Simulation summary

Q: What does r2SCAN+U give for CaNiO3 [R-3c]?
A: The wavelength (dip in reflectance) is 630 nm and the reflectance (dip in reflectance) is 35 %.